InLa3O6 (space group Cmc21)
functional: r2SCAN
shear elastic modulus: 45 GPa
elastic modulus: 121 GPa